1. Ba4Cu4SSe4Te (space group P-1): PET-OMat-S+D3(BJ) (machine-learned potential) unit cell volume 350.7 Å³, number of atoms in the cell 14